Calculated properties

Compound & Space group & Method & Result \\
\hline
La2Y4NiAl2 & Immm & r²SCAN & theoretical density 4.92 g/cm³; ΔE vs. competing phases 75 meV/atom; energy of cohesion 4.27 eV per atom; density of states at the Fermi level 0.96 per eV per atom \\
WSe$_2$ incorporating 20% MoSe$_2$ and 10^20.65 niobium atoms per cm³, grown at 1100 °C with anion share 0.75 under a hydrogen pressure of 10^−4 bar and subsequently heat-treated at 550 °C & - & HSE06 defect energies in mass action & decimal logarithm of the hole number density per cubic centimetre 20.65; μ − μ$_{sat}$ -0.247 eV \\